Computed values

r2SCAN meta-GGA predicts that Sc2NbZn [P4/mmm] has a unit cell volume (Z = 1) of 78.09 Å³.
DFT (PBE) predicts that alpha-NbPt3 has a unit cell volume of 127.4 Å³ and a number of formula units Z of 2.
DFT (PBEsol) predicts that PbSi7C8 [R3m] has a unit cell volume (hexagonal axes) of 536.1 Å³ and a number of formula units Z of 3.
DFT (PBEsol) predicts that C14 Laves phase BaMg2 has a unit cell volume of 388.3 Å³ and a number of atoms in the cell of 12.
r2SCAN meta-GGA gives KO3P [Pnma, no. 62] a unit cell volume of 322.6 Å³ and a number of formula units Z of 4.
r2SCAN meta-GGA predicts that GaLa4Ni3 [Pmm2, no. 25] has a unit cell volume of 193.8 Å³ and a number of formula units Z of 1.
r2SCAN meta-GGA gives OZr [C2/m, no. 12] a unit cell volume (Z = 10) of 273.2 Å³ and a volume per atom of 13.66 Å³.
DFT-LDA predicts that Fe3Li4NiO8 [R-3m, no. 166] has a unit cell volume (hexagonal axes, Z = 3) of 372.6 Å³.
DFT (PBE) gives B2 AlIr a unit cell volume (2 atoms) of 27.43 Å³.
DFT (PBEsol) gives O6SnTi2 [P-31m, no. 162] a unit cell volume of 96.79 Å³, a number of atoms in the cell of 9 and a volume per atom of 10.75 Å³.
PET-OMat-S (machine-learned potential) predicts that CsS2Y [P63/mmc, no. 194] has a unit cell volume (Z = 2) of 234.6 Å³.
HSE06 hybrid DFT gives AgMn3N [P-4m2, no. 115] a unit cell volume (Z = 1) of 70.35 Å³.
r²SCAN+rVV10 gives AgB2Se4Tl [P2/m, no. 10] a unit cell volume of 180.6 Å³, a number of atoms in the cell of 8 and a volume per atom of 22.57 Å³.
HSE06 hybrid DFT predicts that ordered Hf0.5Ti0.5O2 [Cmmm, no. 65] has a unit cell volume (12 atoms) of 137.0 Å³ and a volume per atom of 11.42 Å³.
r2SCAN meta-GGA gives AlLaO8Ta2 [Cm, no. 8] a unit cell volume of 346.4 Å³ and a number of atoms in the cell of 24.
vdW-DF-cx gives Al3CuRh2W2 [P4mm, no. 99] a unit cell volume of 115.6 Å³ and a number of formula units Z of 1.
DFT (PBEsol) gives MnTa4 [P-1, no. 2] a unit cell volume of 81.03 Å³, a number of formula units Z of 1 and a volume per atom of 16.21 Å³.
r2SCAN meta-GGA predicts that Co3Ge2Si [P-6, no. 174] has a unit cell volume (Z = 1) of 78.36 Å³.
DFT (PBEsol) gives HfTa7 [P4/mmm, no. 123] a unit cell volume of 144.5 Å³ and a number of formula units Z of 1.
rev-vdW-DF2 predicts that HfPt4Se7Te3 [P3m1] has a unit cell volume (Z = 1) of 346.4 Å³.
OFR2 gives BaHfN2 [I-42d, no. 122] a unit cell volume of 299.0 Å³ and a number of formula units Z of 4.
DFT-LDA predicts that 3C-CSi [F-43m, no. 216] has a unit cell volume of 80.94 Å³ and a number of atoms in the cell of 8.
r²SCAN+U+rVV10 gives Br2IMn [Cm, no. 8] a unit cell volume (16 atoms) of 481.4 Å³.
DFT (PBE) gives GeO6Zr2 [P-3m1, no. 164] a unit cell volume of 95.70 Å³, a number of atoms in the cell of 9 and a volume per atom of 10.63 Å³.
DFT (PBEsol) gives Co4MgSc2Zn [Amm2, no. 38] a unit cell volume of 211.3 Å³, a number of formula units Z of 2 and a volume per atom of 13.21 Å³.
r²SCAN+rVV10 gives AgCoP2Se6 [C2/c, no. 15] a unit cell volume (40 atoms) of 926.4 Å³ and a volume per atom of 23.16 Å³.
GFN1-xTB (tight binding) predicts that rock salt InN has a unit cell volume (8 atoms) of 114.9 Å³.
r²SCAN-L predicts that Ga3Ta2 [P-1, no. 2] has a unit cell volume of 81.88 Å³ and a number of atoms in the cell of 5.
MACE-MPA-0 (machine-learned potential) gives AlAuCr4S8 [F-43m, no. 216] a unit cell volume (56 atoms) of 1035 Å³ and a volume per atom of 18.47 Å³.
r²SCAN+rVV10 predicts that (CH6N3)(BF4) [R3m, no. 160] has a unit cell volume (hexagonal axes, 45 atoms) of 387.0 Å³ and a volume per atom of 8.600 Å³.
rev-vdW-DF2 gives In2Ga4SeS5 [Cm] a unit cell volume of 575.8 Å³ and a number of formula units Z of 2.
r²SCAN+D4 predicts that P2STe2 [R-3m, no. 166] has a unit cell volume (hexagonal axes) of 349.8 Å³ and a number of formula units Z of 3.